Formula; Space group; Case; Theory; Result
Sr4Bi3(110) slab; I-43d; terminated by half a plane of Sr, with Bi beneath; r2SCAN+rVV10; direction-averaged surface stress (tensile positive) -0.9 N/m
Tl2SrNb2O7; C2/m; -; r2SCAN+rVV10; "number of electrons in occupied 6s states per Tl atom 1.8; barycentre of the filled part of the Tl 6s band referenced to the valence band edge Ev -3.31 eV; number of electrons in occupied 6p states per Tl atom 0.6; barycentre of the filled part of the Tl 6p band referenced to the valence band edge Ev -3.48 eV; number of electrons in occupied 4d states per Nb atom 2.5; barycentre of the filled part of the Nb 4d band referenced to the valence band edge Ev -4.27 eV"
Sc5GaS4; I4/m; -; DFT (r2SCAN); density of electronic states at εF 0.34 per eV per atom
LaPtAl; Pnma; -; DFT (r2SCAN); "Pt–Al nearest-neighbor distance 2.59 Å; La–Pt nearest-neighbor distance 2.93 Å"